First-principles data

- Zr$_{2}$Co$_{3}$Al (P6$_{3}$/mmc): r2SCAN unit-cell parameter a 5.075 angstrom, c-axis lattice parameter 7.618 angstrom
- AcHO (F$\bar{4}$3m): r2SCAN calculated E$_{g}$ 4.08 eV
- (103)-oriented SrFe$_{2}$P$_{2}$ surface (I4/mmm), Fe termination above P: r2SCAN atom-projected moment m of the Fe atoms closest to the surface 2.75 Bohr magnetons
- GdTa$_{6}$Cl$_{18}$ (R$\bar{3}$): r²SCAN+rVV10 shifted to the HSE06 gap real part of the refractive index at 589 nm with the electric field perpendicular to c 1.71, n (E ∥ c, λ = 589 nm) 1.80
- BiGaTe (Cm), Te vacancy (V$_{Te}$), Wyckoff position 2a (0.78, 0, 0.21): r²SCAN+rVV10 with HSE06 band edges number of unpaired electrons (q = +2) 0.00, number of unpaired electrons (q = 0) 0.00, number of unpaired electrons (q = -1) 1, number of unpaired electrons (q = -2) 0.00
- Co2Pd6Cu (Fmmm): r2SCAN cobalt site moment 2.27 Bohr magnetons, copper site moment 0.08 Bohr magnetons
- rock salt HfC: MS-B86bl calculated E$_{g}$ 0.00 eV
- SrYGa$_{3}$O$_{7}$ (Cmm2), n-type conduction: r²SCAN+SOC max. power factor/τ (T = 300 K) 2.6 ×10¹⁰ W/(m K² s), max. power factor/τ (T = 600 K) 7.1 ×10¹⁰ W/(m K² s), max. power factor/τ (T = 900 K) 13 ×10¹⁰ W/(m K² s)